Simulation summary

| crystal | symmetry | case | functional | result |
|---|---|---|---|---|
| Ag3Hg2In | P2/c | - | r²SCAN | shear modulus 19 GPa; Young's modulus 52 GPa |
| monoclinic AlGa₃SbAs₃ | Pm, monoclinic | - | PET-OMat-S (machine-learned potential) | shear modulus (Hill average) 34.93 GPa; Young's modulus (Hill average) 86.34 GPa; Poisson's ratio (Hill average) 0.236; Vickers hardness (empirical estimate) 5.274 GPa; longitudinal speed of sound in a polycrystal 4.590 km/s; transverse speed of sound in a polycrystal 2.699 km/s |
| triclinic Ba₃Si₂B₆O₁₆ | P1̄, triclinic | Hᵢ | HSE | transition level above valence band (+1/-1) 4.07 eV; transition level below conduction band (+1/-1) 3.30 eV |
| tetragonal SrCaZnN₂ | I4mm, tetragonal | - | r²SCAN | electron Frohlich coupling 1.45; electron polaron binding 67 meV; electron polaron mass 0.52 m_e; hole Frohlich coupling 2.26; hole polaron binding 109 meV; hole polaron mass 2.0 m_e |